Simulation summary

Calculations on K3HoSi3O9 in Pmn2_1 with HSE (remark: 4f levels left out) yield a computed band gap of 5.49 eV.

Calculations on Na5U2Cl12 in P-1 with r2SCAN+U yield a computed band gap of 0.00 eV.

Calculations on Co4CuSe8 in F-43m (+1% biaxial strain in the (111) plane) with r²SCAN yield a computed band gap of 0.00 eV.

Calculations on CrSn2O4(PO4)2 in P-1 with HSE yield a computed band gap of 3.61 eV.

Calculations on palmierite-type Ba3Nb2O8 in R-3m (at 1.5 GPa) with HSE yield a computed band gap of 6.22 eV.

With HSE, we obtain for MgMnF6 in R-3 a computed band gap of 5.26 eV.

Calculations on C10H28Cl2N2O2S2 in P-1 with HSE yield a computed band gap of 6.12 eV.

With r²SCAN, we obtain for Ni21Cd5In9Sb7 in P-6 a computed band gap of 0.00 eV.